{"compound": "LaYNi2P2", "space_group": "P-3m1, No. 164", "method": "r2SCAN meta-GGA", "mean imaginary dielectric constant ε₂ due to interband transitions at wavelengths of 800 to 2500 nm": 19}
{"compound": "YHfCu2Sn2", "space_group": "P-3m1, No. 164", "method": "r2SCAN meta-GGA", "mean imaginary dielectric constant ε₂ due to interband transitions at wavelengths of 800 to 2500 nm": 24}